* Ge(SeO3)(TeO3) [P213]: r2SCAN+rVV10 unit-cell volume (36 atoms) 487.4 Å³, volume per atom 13.54 Å³
* Nb4Co3Ir [I4/mmm]: r2SCAN+SOC unit-cell volume 231.3 Å³, number of formula units Z 2
* Ag2CdPbS2Se2 [Fmm2]: HSE06 unit-cell volume 869.6 Å³, number of formula units Z 4, volume per atom 27.18 Å³
* In2Au2Sn [P-3m1]: r2SCAN+SOC unit-cell volume (5 atoms) 117.8 Å³
* NaBiF6 [R-3]: r2SCAN+rVV10 unit-cell volume (hexagonal axes) 353.0 Å³, number of formula units Z 3, volume per atom 14.71 Å³
* Cu3AgHg2Sn2Te8 [C2]: PBEsol unit-cell volume 968.0 Å³, number of formula units Z 2
* Ba6SbB3S12 [P21/c]: PBE0 unit-cell volume 2291 Å³, number of formula units Z 4
* Pr3RhTe4 [Cc]: r2SCAN+rVV10 unit-cell volume (Z = 4) 914.9 Å³
* BeZnGe2As4 [C2]: PBEsol unit-cell volume 1009 Å³, number of atoms in the cell 48
* BaDy2Te4 [Pnma]: r2SCAN+rVV10 unit-cell volume (Z = 4) 983.1 Å³
* Na2TlIn [F-43m]: PBE+D3(BJ) unit-cell volume (Z = 4) 398.0 Å³
* Zn3Mg2STe4 [R3m]: r2SCANh unit-cell volume (hexagonal axes) 854.7 Å³, number of formula units Z 3
* S [Cmcm]: BLYP+D3(BJ) (remark: doubtful: it relaxed to a cell whose proportions differ from the given one's by over 8%) unit-cell volume (8 atoms) 185.1 Å³
* GaAl3PAs3 [P3m1]: MS1 unit-cell volume 180.3 Å³, number of formula units Z 1
* PaN [Fm-3m]: revTPSS unit-cell volume 119.7 Å³, number of atoms in the cell 8
* TiSe3 [P21/m]: LDA unit-cell volume 160.6 Å³, number of formula units Z 2, volume per atom 20.07 Å³
* W2GeSi3 [Amm2]: PET-OMat-S (machine-learned potential) unit-cell volume 169.1 Å³, number of formula units Z 2
* vacancy-ordered double perovskite Cs2HfI6: PBEsol unit-cell volume 1531 Å³, number of formula units Z 4
* LaY2Co2B2N3 [I4/mmm]: PBEsol unit-cell volume (Z = 2) 248.3 Å³, volume per atom 12.42 Å³
* PbTi3O7 [P21/m]: GFN1-xTB (tight binding) unit-cell volume (Z = 2) 235.0 Å³
* LaMn5Al7 [C2]: PBE unit-cell volume 402.7 Å³, number of atoms in the cell 26
* double perovskite Rb2AgSbBr6: SevenNet-l3i5 (machine-learned potential) unit-cell volume (40 atoms) 1440 Å³
* ordered In0.5Al0.5Sb [P-4m2]: PBE unit-cell volume (4 atoms) 133.3 Å³
* RbMnCl3 [P4/mbm]: PBEsol (remark: not the ground state) unit-cell volume 248.2 Å³, number of formula units Z 2
* ordered CuI0.25Cl0.75 [P-43m]: PBEsol unit-cell volume (8 atoms) 162.8 Å³, volume per atom 20.35 Å³
* NaAlSe2 [C2/c]: r2SCAN+rVV10 unit-cell volume (64 atoms) 1564 Å³
* CrS2 [Pa-3]: HSE06 unit-cell volume 192.5 Å³, number of formula units Z 4, volume per atom 16.04 Å³
* Cu2GaBTeSe3 [P1]: r2SCAN unit-cell volume 164.3 Å³, number of atoms in the cell 8
* Ba4FeNbO8 [P21/c]: HSE06 unit-cell volume (56 atoms) 943.0 Å³, volume per atom 16.84 Å³
* PdAsSe [P213]: r2SCAN unit-cell volume 231.7 Å³, number of atoms in the cell 12
* rock-salt ZnO: WC unit-cell volume 77.43 Å³, number of formula units Z 4
* Cs2HgSn3S8 [P212121]: BLYP (remark: it relaxed far from the starting structure) unit-cell volume 2221 Å³, number of formula units Z 4